[HSE06] MgIn2SnO6 (Ibca): net magnetic moment = 0.00 μB per formula unit